First-principles data

Task: estimate the r²SCAN result for Cu4Ni3CoV4 (P2/m).
Answer: energy above competing phases 57 meV/atom and states at Fermi level 0.68 per eV per atom

Q: What does HSE06 + spin-orbit coupling give for the MgZnO (Mg content 25%)–zinc oxide heterointerface, (10−10) orientation, at the in-plane lattice constant of Mg0.25Zn0.75O (remark: this method failed a lab check: barrier for holes)?
A: The hole barrier from the first layer into the second is -0.233 eV.

Task: estimate the r2SCAN+rVV10 result for non-crystalline In8Ge20Se72 (at.%) (remark: a learned potential made the glass).
Answer: harmonic heat capacity (100 K) 0.213 J/(g K), harmonic heat capacity (150 K) 0.255 J/(g K), harmonic heat capacity (200 K) 0.275 J/(g K), harmonic heat capacity (250 K) 0.286 J/(g K), harmonic heat capacity (300 K) 0.293 J/(g K) and harmonic heat capacity (400 K) 0.300 J/(g K)

Q: What does r2SCAN + spin-orbit coupling give for C13H10O3S4 (P-1)?
A: The valence spin splitting is 0.00 meV, the valence spin splitting coefficient α is 0.00 eV Å, the conduction spin splitting is 0.00 meV and the conduction spin splitting coefficient α is 0.00 eV Å.

Task: estimate the r2SCAN+rVV10 with HSE06 band edges result for magnesium(10-11) [P63/mmc]/TiPtGe(110) [F-43m] (remark: this method failed a lab check: a barrier's change between two metals on one substrate).
Answer: electron barrier 0.870 eV and hole barrier 0.635 eV

Task: estimate the r2SCAN+rVV10 result for amorphous Ge13S61Se26 (remark: a learned potential made the glass).
Answer: density 2.893 g/cm³, Young's modulus 10.852 GPa, mean coordination 2.260, mean bond length 2.211 Å and formation energy -0.043 eV/atom

Task: estimate the LAK result for hexagonal perovskite Nb4Ba5O15.
Answer: formation energy -3.24 eV/atom

Task: estimate the GGA-PBEsol result for scheelite LuNbO4 (I41/a).
Answer: lowest optical phonon at the zone centre (negative if imaginary) 99.86 cm⁻¹, mean electronic relative permittivity 5.043, long-wavelength refractive index (mean over directions) 2.246 and birefringence (extraordinary less ordinary index) -0.079

Q: What does r2SCAN+rVV10 give for the (001) face of VCa2N3 (C2/c)?
A: The surface energy is 1.37 J/m2.

Q: What does r2SCAN+rVV10 give for InK6Te4Cl (P63mc)?
A: The formation energy is -1.34 eV/atom.

Q: What does r²SCAN give for Nb6Si2O11 (P-3m1)?
A: The density is 6.05 g/cm³, the energy above competing phases is 13 meV/atom and the cohesive energy is 6.73 eV/atom.

Q: What does r²SCAN give for Rh2SiAs (Pmc21)?
A: The field gradient Vzz (Si) is -3.70 ×10²¹ V/m², the field gradient's asymmetry (Si) is 0.94, the field gradient Vzz (As) is -8.08 ×10²¹ V/m², the field gradient's asymmetry (As) is 0.84, the quadrupole coupling size (As) is 60.8 MHz and the highest NQR line (As) is 33.7 MHz.